DFT results

Compound; Space group; System; Theory; Result; lab value
AlN₂Nb₄Si; P6̄m2, no. 187; -; PBEsol+DMFT; electronic specific heat coefficient 6.632 mJ/(mol K²); -
CoSbTa₅V; Pmm2, no. 25; -; PBEsol+DMFT; electronic specific heat coefficient 45.280 mJ/(mol K²); -
CsCe2S6; Amm2; -; r2SCAN+rVV10; "energy above hull (E_hull) 0.0 meV atom⁻¹; cohesion energy 4.82 eV per atom; Fermi-level density of states 0.53 per eV per atom; unrenormalized Sommerfeld coefficient γ0 11.16 mJ/(mol K²); ρ_calc 4.00 g/cc"; -
InNiSn; Ima2, no. 46; -; PBEsol+DMFT; electronic specific heat coefficient 4.032 mJ/(mol K²); -
Ba₄BiTe₂; I4₁/amd, no. 141; -; r2SCAN+rVV10; "energy above hull (E_hull) 109 meV atom⁻¹; cohesion energy 3.89 eV per atom; Fermi-level density of states 0.29 per eV per atom; unrenormalized Sommerfeld coefficient γ0 4.76 mJ/(mol K²); ρ_calc 5.21 g/cc; formation energy with SOC -1.533 eV per atom"; -
Al₂GeSe; I4̄2d, no. 122; -; r2SCAN, harmonic; "high-to-low edge ratio of the lowest-lying vibrational band gap at the r2SCAN level (1 if no gap opens) 1.22; zero-point energy EZP from r2SCAN phonons 40.5 meV atom⁻¹; DFT (r2SCAN) vibrational entropy at T = 298 K 116.4 J/(mol K)"; -
BaCaMo₄O₈; Amm2, no. 38; +1.2% uniaxial strain along [001]; PBEsol+DMFT; electronic specific heat coefficient 15.47 mJ/(mol K²); -
AsSbY₂; P4/mmm, no. 123; -; LDA; "average linear CTE at 300 K 10.20 10⁻⁶/K; Grüneisen parameter at 300 K 1.518; constant-pressure heat capacity at 300 K 96.92 J/(mol K); 298.15 K entropy 144.88 J/(mol K)"; -
Ge₂LaPt₂; P2₁/m, no. 11; -; r²SCAN; "energy above hull (E_hull) 11 meV atom⁻¹; cohesion energy 5.64 eV per atom; Fermi-level density of states 0.49 per eV per atom; unrenormalized Sommerfeld coefficient γ0 5.70 mJ/(mol K²); ρ_calc 11.48 g/cc; formation energy with SOC -1.018 eV per atom"; -
CsCl-type LaAg; Pm-3m; -; r²SCAN; "energy above hull (E_hull) 8 meV atom⁻¹; cohesion energy 3.66 eV per atom; Fermi-level density of states 0.75 per eV per atom; unrenormalized Sommerfeld coefficient γ0 3.52 mJ/(mol K²); ρ_calc 7.37 g/cc"; Sommerfeld coefficient = 9.9 mJ/(mol K²)
La₃Ni₂; Fmmm, no. 69; -; PBEsol+DMFT; electronic specific heat coefficient 16.680 mJ/(mol K²); -
AuHfMoZr; P4mm, no. 99; -; r²SCAN; "energy above hull (E_hull) 12 meV atom⁻¹; cohesion energy 5.65 eV per atom; Fermi-level density of states 0.73 per eV per atom; unrenormalized Sommerfeld coefficient γ0 6.92 mJ/(mol K²); ρ_calc 12.32 g/cc; formation energy with SOC -0.391 eV per atom"; -
NTaV₂; C2/m, no. 12; -; PBEsol+DMFT; electronic specific heat coefficient 7.076 mJ/(mol K²); -
Mg₂ScZr₄; Cmmm, no. 65; -; r²SCAN; "energy above hull (E_hull) 105 meV atom⁻¹; cohesion energy 4.24 eV per atom; Fermi-level density of states 0.83 per eV per atom; unrenormalized Sommerfeld coefficient γ0 13.72 mJ/(mol K²); ρ_calc 4.57 g/cc"; -
AsLaOPt; P4/nmm, no. 129; -; r²SCAN; "energy above hull (E_hull) 46 meV atom⁻¹; cohesion energy 5.87 eV per atom; Fermi-level density of states 0.35 per eV per atom; unrenormalized Sommerfeld coefficient γ0 3.28 mJ/(mol K²); ρ_calc 9.39 g/cc; formation energy with SOC -2.025 eV per atom"; -
Ca₄Se₅Sr; C2/m, no. 12; -; r2SCAN+rVV10; "phonon entropy at 50 K 33 J/(mol K); phonon entropy at 100 K 121 J/(mol K); phonon entropy at 200 K 262 J/(mol K); phonon entropy at 298 K 355 J/(mol K); phonon entropy at 600 K 525 J/(mol K); phonon entropy at 1000 K 652 J/(mol K)"; -
In₅PdY₃; P6̄2m, no. 189; -; PBEsol+DMFT; electronic specific heat coefficient 7.227 mJ/(mol K²); -
Al₂CNiSc₃; Fd3̄m, no. 227; -; r²SCAN; "energy above hull (E_hull) 0.0 meV atom⁻¹; cohesion energy 5.19 eV per atom; Fermi-level density of states 0.36 per eV per atom; unrenormalized Sommerfeld coefficient γ0 6.02 mJ/(mol K²); ρ_calc 3.91 g/cc"; -
PtS₂SeY₄; P2/m, no. 10; -; r²SCAN; "energy above hull (E_hull) 35 meV atom⁻¹; cohesion energy 5.78 eV per atom; Fermi-level density of states 0.49 per eV per atom; unrenormalized Sommerfeld coefficient γ0 9.20 mJ/(mol K²); ρ_calc 6.30 g/cc; formation energy with SOC -1.949 eV per atom"; -
B₃GdLi₆O₉; P2₁/c, no. 14; -; r²SCAN; "phonon entropy at 50 K 13 J/(mol K); phonon entropy at 100 K 59 J/(mol K); phonon entropy at 200 K 177 J/(mol K); phonon entropy at 298 K 287 J/(mol K); phonon entropy at 600 K 540 J/(mol K); phonon entropy at 1000 K 760 J/(mol K)"; -
Ag₅NpS₅; C2/m, no. 12; -; r²SCAN; "energy above hull (E_hull) 48 meV atom⁻¹; cohesion energy 3.60 eV per atom; Fermi-level density of states 0.26 per eV per atom; unrenormalized Sommerfeld coefficient γ0 6.7 mJ/(mol K²); ρ_calc 6.65 g/cc; formation energy with SOC -0.552 eV per atom"; -
CuPtS2; P-4m2; -; PET-MAD, harmonic, at constant volume, on a structure that the potential relaxed and DFT didn't; constant-volume heat capacity CV at 298 K (MLIP, harmonic approximation) 88.4 J/(mol K); -
CoFeSi₂Sr; I4̄m2, no. 119; +0.75% biaxial strain in the (001) plane; PBEsol+DMFT; electronic specific heat coefficient 9.205 mJ/(mol K²); -
(110)-oriented Al₅Ni₂Pt₂Ru surface; P4mm, no. 99; 6.4 Å film; PBEsol+DMFT; electronic specific heat coefficient 12.02 mJ/(mol K²); -